With r2SCAN meta-GGA, we obtain for zinc tungstate (ZnWO₄) [P2/c] a density of 7.91 g/cm³, a formation energy with respect to competing phases of -54 meV per atom and a cohesive energy of 5.61 eV atom⁻¹. Experimentally, it has a density of 7.87 g/cm³. With r2SCAN meta-GGA, we obtain for Zr₃SnH [Pm3̄m] a density of 7.260 g/cm³, an average nearest-neighbor distance of 2.426 Å, a cell length a of 4.481 Å and a ⟨d⟩ from the Zr site to its 2 NNs of 2.241 Å. With DFT (PBEsol), we obtain for B2 ScZn [Pm-3m] a density of 5.09 g/cm³, a formation energy with respect to competing phases of -54 meV per atom and a D(EF) of 0.99 per eV per atom. With r2SCAN+rVV10, we obtain for BiNbSbSe₆ [P1] a density of 6.18 g/cm³, a formation energy with respect to competing phases of 51 meV per atom, a cohesive energy of 3.65 eV atom⁻¹ and a D(EF) of 0.15 per eV per atom. With DFT (PBEsol), we obtain for HgScO2 [R-3m] a density of 7.94 g/cm³, a formation energy with respect to competing phases of 164 meV per atom and a D(EF) of 0.41 per eV per atom. With DFT (PBEsol), we obtain for Na9Ti3AlAs8 [C2] a density of 3.17 g/cm³ and a formation energy with respect to competing phases of 84 meV per atom. Calculations on Sm₄RhSn₄ [C2/m] with r2SCAN meta-GGA yield a density of 8.13 g/cm³, a formation energy with respect to competing phases of 18 meV per atom and a D(EF) of 0.69 per eV per atom. Calculations on Ca₂As [R3̄m] with rev-vdW-DF2 yield a density of 2.44 g/cm³, a formation energy with respect to competing phases of 171 meV per atom and a D(EF) of 0.93 per eV per atom.